{"formula": "GdCrTeO6", "sg": "#163", "xc": "DFT (r2SCAN)", "shear modulus [GPa]": 74, "Young's modulus [GPa]": 193}
{"formula": "HAsTeO5", "sg": "#14", "xc": "r²SCAN+rVV10", "shear modulus [GPa]": 22.3, "Young's modulus [GPa]": 56.4, "Poisson ratio": 0.26, "density [g/cm³]": 4.65, "hydrostatic bulk modulus [GPa]": 39.5, "universal anisotropy index": 0.41}
{"formula": "Ti5TaC5", "sg": "#8", "xc": "DFT (r2SCAN)", "shear modulus [GPa]": 175, "Young's modulus [GPa]": 416}
{"formula": "TaSb3O7", "sg": "P21", "xc": "DFT (r2SCAN)", "shear modulus [GPa]": 27, "Young's modulus [GPa]": 64}
{"formula": "alpha-Nb2C", "sg": "#62", "xc": "DFT (r2SCAN)", "shear modulus [GPa]": 127, "Young's modulus [GPa]": 323}
{"formula": "C11H13ClN2O", "sg": "P-1", "xc": "r²SCAN+rVV10", "shear modulus [GPa]": 3.9, "Young's modulus [GPa]": 10.7, "Poisson ratio": 0.38, "density [g/cm³]": 1.43, "hydrostatic bulk modulus [GPa]": 13.6, "universal anisotropy index": 5.4}
{"formula": "Sc3As2", "sg": "#62", "xc": "DFT (r2SCAN)", "shear modulus [GPa]": 58.4, "Young's modulus [GPa]": 144, "Poisson ratio": 0.24, "density [g/cm³]": 4.60, "hydrostatic bulk modulus [GPa]": 90.8, "universal anisotropy index": 0.15}
{"formula": "MgMnB2O5", "sg": "#2", "xc": "r²SCAN+U", "shear modulus [GPa]": 52, "Young's modulus [GPa]": 138}